Simulation summary

According to PBEsol+DMFT, Co4Cu3 (I4/mmm, tetragonal) (-3% [100] uniaxial strain) has an electronic heat capacity coefficient of 85.89 mJ/(mol K²).
At the PBEsol+DMFT level, ScNbGe (P4/nmm, tetragonal) shows an electronic heat capacity coefficient of 10.272 mJ/(mol K²).
At the r2SCAN meta-GGA level, Yb2NiOs3 (R-3m, rhombohedral) shows an energy above hull (E_hull) of 0.0 meV per atom, an E_coh per atom of 5.76 eV atom⁻¹, a D(EF) of 1.19 per eV per atom, a bare linear specific-heat coefficient γb of 16.80 mJ/(mol K²), a theoretical density of 16.06 g cm⁻³ and an energy of formation including the spin-orbit interaction of -0.301 eV atom⁻¹.
At the PBEsol+DMFT level, NbPtSi (Pnma, orthorhombic) shows an electronic heat capacity coefficient of 4.332 mJ/(mol K²).
At the r2SCAN+rVV10 level, BaAg2GeTe3Se (P1) shows a vibrational contribution to the entropy at 50 K of 96.8 J/(mol K), a vibrational contribution to the entropy at 100 K of 192.8 J/(mol K), a vibrational contribution to the entropy at 200 K of 316.0 J/(mol K), a vibrational contribution to the entropy at 298 K of 392.0 J/(mol K), a vibrational contribution to the entropy at 600 K of 529.6 J/(mol K) and a vibrational contribution to the entropy at 1000 K of 631.2 J/(mol K).
According to PBEsol+DMFT, Ru2PtAl3 (P4/mmm, tetragonal) has an electronic heat capacity coefficient of 5.550 mJ/(mol K²).
According to r2SCAN meta-GGA, MgPd12Ag3 (P4/mmm, tetragonal) has an energy above hull (E_hull) of 19 meV per atom, an E_coh per atom of 3.86 eV atom⁻¹, a D(EF) of 1.06 per eV per atom, a bare linear specific-heat coefficient γb of 40.0 mJ/(mol K²) and a theoretical density of 10.98 g cm⁻³.
At the r2SCAN meta-GGA level, SrPd4Si4 (P42/nmc, tetragonal) shows an energy above hull (E_hull) of 49 meV per atom, an E_coh per atom of 4.71 eV atom⁻¹, a D(EF) of 0.30 per eV per atom, a bare linear specific-heat coefficient γb of 6.48 mJ/(mol K²) and a theoretical density of 6.85 g cm⁻³.